Calculations on ScBiSe3 [P21/m] with GGA-PBEsol yield a lowest zone-centre optic mode frequency (negative when imaginary) of 34.24 cm^-1. With r²SCAN, we obtain for NiAg2Sn2 [P-6m2] a lowest zone-centre optic mode frequency (negative when imaginary) of 69.06 cm^-1. Calculations on trigonal TiZrHfTe6 [P3m1] with r2SCAN+rVV10 yield a lowest zone-centre optic mode frequency (negative when imaginary) of 20.01 cm^-1. With r²SCAN, we obtain for tetragonal YOF (at the lattice parameters of PuOF) a lowest zone-centre optic mode frequency (negative when imaginary) of -41.23 cm^-1. Calculations on trigonal Sn2SiC [P3m1] (uniaxial strain ∥ [0001]: +2%) with GGA-PBEsol yield a lowest zone-centre optic mode frequency (negative when imaginary) of 56.08 cm^-1. Calculations on trigonal TiSn4S4Se6 [P3m1] ((0001) biaxial strain, ε = +2.25%) with r2SCAN+D3(BJ) yield a lowest zone-centre optic mode frequency (negative when imaginary) of 13.25 cm^-1. Calculations on orthorhombic MnCu2GeS2Te2 [Fmm2] with SevenNet-l3i5 (machine-learned potential) yield a lowest zone-centre optic mode frequency (negative when imaginary) of 37.95 cm^-1. Calculations on SnGe2SiO8 [Immm] with SevenNet-l3i5 (machine-learned potential) yield a lowest zone-centre optic mode frequency (negative when imaginary) of -157.0 cm^-1. With GGA-PBEsol, we obtain for monoclinic GaTlMg2Li2O6 [C2] ((001) biaxial strain, ε = -0.75%) a lowest zone-centre optic mode frequency (negative when imaginary) of 125.8 cm^-1, a ⟨ε_∞⟩ of 4.439 and a polarization-averaged long-wavelength refractive index of 2.107. Calculations on trigonal Ga6N2P3As [P3m1] ((0001) biaxial strain, ε = +3%) with GGA-PBEsol yield a lowest zone-centre optic mode frequency (negative when imaginary) of 43.54 cm^-1. Calculations on monoclinic Cu6AgNi [P2/m] with EAM (force field) yield a lowest zone-centre optic mode frequency (negative when imaginary) of 19.95 cm^-1. With GGA-PBEsol, we obtain for Sn2GeSiO8 [Imm2] a lowest zone-centre optic mode frequency (negative when imaginary) of 125.2 cm^-1, a ⟨ε_∞⟩ of 4.360 and a polarization-averaged long-wavelength refractive index of 2.088. With GGA-PBEsol, we obtain for trigonal Cs3Sb2Cl9 [P-3m1] a lowest zone-centre optic mode frequency (negative when imaginary) of 23.35 cm^-1. With GGA-PBEsol, we obtain for monoclinic Pd3CaSr2Si6 [C2/m] (at the lattice parameters of Sr2CaNi3Si6) a lowest zone-centre optic mode frequency (negative when imaginary) of 32.51 cm^-1. Calculations on monoclinic Co3Ag2Ir [P2/m] with GGA-PBEsol yield a lowest zone-centre optic mode frequency (negative when imaginary) of 48.81 cm^-1. Calculations on tetragonal AuLa2LiO2Te2 [P-4m2] ((001) biaxial strain, ε = +1.5%) with GGA-PBEsol yield a lowest zone-centre optic mode frequency (negative when imaginary) of 36.93 cm^-1.